DFT results

DFT-r2SCAN gives La2Mg3Ag9 (C222) an energy above the hull (EAH) of 0.0 meV atom⁻¹, an E_coh of 3.03 eV per atom, an electronic density of states at the Fermi level N(E_F) of 0.45 per eV per atom, a γ_band of 14.8 mJ/(mol K²) and a D_calc of 7.62 g/cm³. DFT-r2SCAN gives tetragonal Sr2GdCu2RuO8 (No. 127) an energy above the hull (EAH) of 6 meV atom⁻¹, an E_coh of 5.30 eV per atom, an electronic density of states at the Fermi level N(E_F) of 0.09 per eV per atom, a γ_band of 2.8 mJ/(mol K²) and a D_calc of 6.74 g/cm³. PET-OMAD-S (machine-learned potential) gives orthorhombic In2Ga2P3Sb (No. 35) a lowest q = 0 optical phonon frequency ν_opt (minus sign if imaginary) of 52.32 cm^-1, an orientation-averaged linear thermal expansion coefficient α_L(300 K) of 4.972 10⁻⁶/K, a Grüneisen parameter at 300 K of 0.604, a Cp (300 K) of 183.60 J/(mol K) and an entropy at 298.15 K of 267.04 J/(mol K). DFT-r2SCAN gives tetragonal neodymium nickel antimonide NdNi2Sb2 (No. 129) (remark: 4f levels left out) an energy above the hull (EAH) of 0.0 meV atom⁻¹, an electronic density of states at the Fermi level N(E_F) of 0.41 per eV per atom, a γ_band of 4.80 mJ/(mol K²), a D_calc of 8.49 g/cm³ and a formation energy with SOC of -0.677 eV per atom. DFT-r2SCAN predicts that tetragonal intermetallic FeRh3Ir12 (No. 123) has an energy above the hull (EAH) of 20 meV atom⁻¹, an E_coh of 6.68 eV per atom, an electronic density of states at the Fermi level N(E_F) of 0.90 per eV per atom, a γ_band of 33.9 mJ/(mol K²), a D_calc of 19.8 g/cm³ and a formation energy with SOC of -0.042 eV per atom. DFT-r2SCAN gives hexagonal close-packed Al an energy above the hull (EAH) of 39 meV atom⁻¹, an E_coh of 3.55 eV per atom, an electronic density of states at the Fermi level N(E_F) of 0.39 per eV per atom, a γ_band of 0.91 mJ/(mol K²) and a D_calc of 2.80 g/cm³. In the lab, Al (Fm-3m) shows a cohesive energy of 326.4 kJ/mol, or 3.383 eV per atom (atomisation enthalpy) and a density of 2.7 g/cm³ (cast). In the lab, Al (phase not stated) shows a Sommerfeld coefficient of 1.35 mJ/(mol K²) (printed for a 27 g block, i.e. one mole). DFT-r2SCAN gives cubic intermetallic ScCoCuAl (No. 216) an energy above the hull (EAH) of 29 meV atom⁻¹, an E_coh of 4.46 eV per atom, an electronic density of states at the Fermi level N(E_F) of 0.44 per eV per atom, a γ_band of 4.16 mJ/(mol K²) and a D_calc of 5.64 g/cm³. DFT-r2SCAN predicts that orthorhombic lutetium iridium hydride LuIrH3 (No. 63) has an energy above the hull (EAH) of 0.0 meV atom⁻¹, an E_coh of 4.39 eV per atom, an electronic density of states at the Fermi level N(E_F) of 0.07 per eV per atom, a γ_band of 0.85 mJ/(mol K²), a D_calc of 12.85 g/cm³ and a formation energy with SOC of -0.692 eV per atom. PBEsol+DMFT predicts that tetragonal intermetallic Re2CoZn (No. 99) has a coefficient of the T-linear term in the electronic heat capacity of 16.068 mJ/(mol K²). r2SCAN+rVV10 gives monoclinic C9H9Br2CuN2 (No. 12) a vibrational entropy at 50 K of 53 J/(mol K), a vibrational entropy at 100 K of 122 J/(mol K), a vibrational entropy at 200 K of 228 J/(mol K), a vibrational entropy at 298 K of 310 J/(mol K), a vibrational entropy at 600 K of 520 J/(mol K) and a vibrational entropy at 1000 K of 729 J/(mol K). DFT-r2SCAN predicts that orthorhombic intermetallic Ca4IrGa3 (No. 25) has an energy above the hull (EAH) of 37 meV atom⁻¹, an E_coh of 3.53 eV per atom, an electronic density of states at the Fermi level N(E_F) of 0.55 per eV per atom, a γ_band of 10.40 mJ/(mol K²), a D_calc of 4.63 g/cm³ and a formation energy with SOC of -0.524 eV per atom. a learned potential, harmonic, at constant volume, without any electrons' part, on a structure that the potential relaxed and DFT didn't gives Ge2SiSe4Br4 (P2221) a constant-volume heat capacity C_V at 298 K (MLIP, harmonic approximation) of 253 J/(mol K). PBEsol+DMFT predicts that monoclinic lutetium vanadium sulfide LuVS4 (No. 15) has a coefficient of the T-linear term in the electronic heat capacity of 0.984 mJ/(mol K²). r2SCAN+rVV10 predicts that SiO2-MgO glass (43 mol% MgO, balance SiO2) (remark: a learned potential made the glass) has a vibrational entropy at 300 K of 1.78 k_B per atom and a zero-point vibrational energy (ZPVE) of 93.4 meV atom⁻¹. DFT-r2SCAN gives orthorhombic vanadium aluminum boride VAlB (No. 63) an energy above the hull (EAH) of 45 meV atom⁻¹, an E_coh of 5.40 eV per atom, an electronic density of states at the Fermi level N(E_F) of 0.52 per eV per atom, a γ_band of 3.66 mJ/(mol K²) and a D_calc of 4.53 g/cm³. a learned potential, quasi-harmonic to first order, at constant pressure, without any electrons' part, on a structure that the potential relaxed and DFT didn't gives orthorhombic intermetallic CeReCo (No. 74) a constant-pressure heat capacity at 300 K from a machine-learning potential of 72.9 J/(mol K).